derived from diffusion Monte Carlo on cohesion (with LDA's fixed nodes) and from the RPA on formation and cohesion (on r2SCAN's orbitals) run on rock-salt magnesia finished: shortfall of the RPA's cohesive energy = 0.16 eV per atom